Calculations on Y2Ag3In in Fmmm, #69 with DFT-r2SCAN yield a theoretical band gap of 0.00 eV.